When a film of tetragonal Pd4Se (100) on cubic AlAs (110) is calculated with r²SCAN+rVV10 with HSE06 band edges (remark: this method failed a lab check: a barrier's change between two metals on one substrate), the electron barrier is 1.02 eV and the hole barrier is 0.96 eV.

When a film of tetragonal NbPd3 (112) on orthorhombic InGaN2 (010) [wurtzite (10-10)] is calculated with r²SCAN+rVV10 with HSE06 band edges (remark: this method failed a lab check: a barrier's change between two metals on one substrate), the electron barrier is -0.23 eV and the hole barrier is 1.83 eV.

When Cr (110) on AlF3 (01−12) is calculated with r²SCAN+rVV10 with HSE06 band edges, the electron barrier is 2.97 eV.

We ran r²SCAN+rVV10 with HSE06 band edges on a film of fcc Cu (100) on tetragonal SrWO4 (001) (remark: this method failed a lab check: a barrier's change between two metals on one substrate) and found that its electron barrier is 1.16 eV and its hole barrier is 4.78 eV.

We ran r²SCAN with hybrid band edges on amorphous Al0.6Sr0.4O1.3 on GaN (remark: a learned potential made the glass; this method failed a lab check: barrier for electrons) and found that its electron barrier is 2.005 eV.

We ran r²SCAN+rVV10 with HSE06 band edges on a film of cubic SrPd2 (111) on GaSe (0001) (P63/mmc) (remark: this method failed a lab check: a barrier's change between two metals on one substrate) and found that its electron barrier is 0.17 eV and its hole barrier is 1.62 eV.

When a film of orthorhombic Co2Si (101) on cubic ZnS (110) is calculated with r²SCAN+rVV10 with HSE06 band edges (remark: this method failed a lab check: a barrier's change between two metals on one substrate), the electron barrier is 1.35 eV and the hole barrier is 2.06 eV.

We ran r²SCAN+rVV10 with HSE06 band edges on Ru (0001) on ZnO (11−20) and found that its electron barrier is 0.26 eV. Measurements on Ru on ZnO find a Schottky barrier for electrons of 0.76 eV (film).